Simulation summary

NaZnAs [P4/nmm] by LDA → unit-cell volume (6 atoms) 113.6 Å³, volume per atom 18.93 Å³